Computed values

## PtGa (space group P63/mmc)
PBEsol results
electronic DOS in a window of about ±0.2 eV centered on the Fermi energy: 0.238 states/eV per atom
orientationally averaged unscreened plasma frequency: 6.947 eV
in-plane Drude plasma frequency: 7.871 eV
ħω_p,c: 4.567 eV
mean ρ$_0$ × λ over crystal directions: 11.86 10⁻¹⁶ Ω m²
resistivity–mean free path product in the basal plane: 9.279 10⁻¹⁶ Ω m²

## RuB$_2$ (space group Pmmn, No. 59)
PBEsol results
electronic DOS in a window of about ±0.2 eV centered on the Fermi energy: 0.215 states/eV per atom

## Hf$_4$Rh$_3$Zn (space group I4/mmm, No. 139)
r²SCAN results
electronic DOS in a window of about ±0.2 eV centered on the Fermi energy: 0.575 states/eV per atom

## HfMgTi$_2$Sb$_2$ (space group I4mm, No. 107), cell parameters taken from HfMgTi$_2$Bi$_2$
mTASK results
remark: doubtful: the average over energy may be far from the value at the Fermi level itself, and can even change the other way
electronic DOS in a window of about ±0.2 eV centered on the Fermi energy: 0.661 states/eV per atom

## In$_3$Al$_2$N$_4$As (space group Imm2, No. 44), (001) plane strained biaxially by +1.6%
PBEsol results
electronic DOS in a window of about ±0.2 eV centered on the Fermi energy: 0.084 states/eV per atom
total energy per atom referenced to zero strain: 3.035 meV per atom
mean in-plane stress σ$_∥$ (positive = tensile): 2.108 GPa

## NaGaBi (space group C2/m, No. 12), applied [100]–[010] shear of +3.6%
HSE06 results
electronic DOS in a window of about ±0.2 eV centered on the Fermi energy: 0.042 states/eV per atom

## SrPdNiGa$_5$ (space group Imm2, No. 44), (010)-oriented surface, 17.8 Å thick film
LDA results
electronic DOS in a window of about ±0.2 eV centered on the Fermi energy: 0.399 states/eV per atom

## ZrAu$_5$Sb (space group P4/mmm, No. 123), cell parameters taken from ZrPt$_5$Sb
AM05 results
electronic DOS in a window of about ±0.2 eV centered on the Fermi energy: 0.459 states/eV per atom

## La$_5$Ga (space group Cmmm, No. 65)
r2SCAN+D3(BJ)-ATM results
electronic DOS in a window of about ±0.2 eV centered on the Fermi energy: 1.155 states/eV per atom

## TiMo$_5$Al$_2$ (space group P$\bar{4}$m2, No. 115)
HSE06 results
electronic DOS in a window of about ±0.2 eV centered on the Fermi energy: 0.389 states/eV per atom
Voigt–Reuss–Hill shear modulus: 118.1 GPa
isotropic Young's modulus in the Voigt–Reuss–Hill (VRH) scheme: 301.6 GPa
elastic constant C$_{11}$: 441.1 GPa
elastic constant C$_{12}$: 115.2 GPa
elastic constant C$_{13}$: 123.4 GPa

## Mn$_2$Ge (space group P6$_3$/mmc, No. 194), -2% uniaxial strain parallel to [0001]
PBEsol results
electronic DOS in a window of about ±0.2 eV centered on the Fermi energy: 0.979 states/eV per atom
degree of spin polarisation around E$_F$: -14.01 %
maximum site-projected spin moment: 2.053 μ_B
total energy per atom referenced to zero strain: 5.629 meV per atom
uniaxial stress (tension positive): -7.185 GPa

## La$_2$RhIn$_4$Ge$_2$ (space group I4/mmm, No. 139)
PBEsol results
electronic DOS in a window of about ±0.2 eV centered on the Fermi energy: 0.433 states/eV per atom
Voigt–Reuss–Hill shear modulus: 42.58 GPa
isotropic Young's modulus in the Voigt–Reuss–Hill (VRH) scheme: 107.8 GPa
elastic constant C$_{11}$: 130.6 GPa
elastic constant C$_{12}$: 46.71 GPa
elastic constant C$_{13}$: 45.51 GPa

## Ti$_2$IrAl$_5$ (space group C222, No. 21)
rev-vdW-DF2 results
electronic DOS in a window of about ±0.2 eV centered on the Fermi energy: 0.514 states/eV per atom

## AuIn (space group P2$_1$/m, No. 11)
HISS results
electronic DOS in a window of about ±0.2 eV centered on the Fermi energy: 0.259 states/eV per atom

## Mo$_2$IrSi$_3$ (space group P4/mmm, No. 123)
PBEsol results
electronic DOS in a window of about ±0.2 eV centered on the Fermi energy: 0.610 states/eV per atom
Voigt–Reuss–Hill shear modulus: 63.18 GPa
isotropic Young's modulus in the Voigt–Reuss–Hill (VRH) scheme: 174.5 GPa
elastic constant C$_{11}$: 304.1 GPa
elastic constant C$_{12}$: 235.8 GPa
elastic constant C$_{13}$: 190.1 GPa

## Mn$_3$FeNi$_2$ (space group P4/mmm, No. 123), (110) plane strained biaxially by -1.5%
BLYP results
remark: doubtful: the cells may be in different spin or electronic states, so their differences needn't come from the stated change
electronic DOS in a window of about ±0.2 eV centered on the Fermi energy: 0.873 states/eV per atom
degree of spin polarisation around E$_F$: 11.59 %
maximum site-projected spin moment: 3.395 μ_B

## Ni$_2$Ir (space group P$\bar{6}$m2, No. 187)
PBEsol results
electronic DOS in a window of about ±0.2 eV centered on the Fermi energy: 1.888 states/eV per atom
degree of spin polarisation around E$_F$: -16.94 %
Voigt–Reuss–Hill shear modulus: 99.95 GPa
isotropic Young's modulus in the Voigt–Reuss–Hill (VRH) scheme: 266.7 GPa
elastic constant C$_{11}$: 444.3 GPa
elastic constant C$_{12}$: 213.7 GPa

## LiAgVF$_6$ (space group P312, No. 149), cell parameters taken from NaLiVF$_6$
OFR2 results
electronic DOS in a window of about ±0.2 eV centered on the Fermi energy: 0.669 states/eV per atom
degree of spin polarisation around E$_F$: 100 %
maximum site-projected spin moment: 1.100 μ_B

## Au (space group Fm$\bar{3}$m, No. 225), (111) plane strained biaxially by +1.5%
r2SCAN+rVV10 results
electronic DOS in a window of about ±0.2 eV centered on the Fermi energy: 0.270 states/eV per atom
Fermi velocity averaged over the Fermi surface: 14.24 10⁵ m/s
orientationally averaged unscreened plasma frequency: 9.121 eV
in-plane Drude plasma frequency: 9.085 eV
ħω_p,c: 9.192 eV
mean ρ$_0$ × λ over crystal directions: 8.514 10⁻¹⁶ Ω m²
experimental value: unstrained Au (Fm-3m): plasma energy = 9.1 eV (Drude model parameter), plasma energy = 9.01 eV (unscreened Drude value)

## Ca2NiP (space group Amm2)
HSE12s results
electronic DOS in a window of about ±0.2 eV centered on the Fermi energy: 0.518 states/eV per atom
Fermi velocity averaged over the Fermi surface: 3.390 10⁵ m/s

## Hf$_2$Ti$_2$C$_3$N (space group R$\bar{3}$m, No. 166)
HSE06 results
electronic DOS in a window of about ±0.2 eV centered on the Fermi energy: 0.175 states/eV per atom

## Cu$_2$Al$_7$ (space group P$\bar{3}$1m, No. 162)
optB88-vdW results
remark: doubtful
electronic DOS in a window of about ±0.2 eV centered on the Fermi energy: 0.318 states/eV per atom

## CuGeAsS (space group R3m), (11-20) surface, 5.7 Å film
r2SCAN+SOC results
electronic DOS in a window of about ±0.2 eV centered on the Fermi energy: 0.354 states/eV per atom

## RhPd (space group P-3m1)
rSCAN results
electronic DOS in a window of about ±0.2 eV centered on the Fermi energy: 1.886 states/eV per atom
Fermi velocity averaged over the Fermi surface: 2.643 10⁵ m/s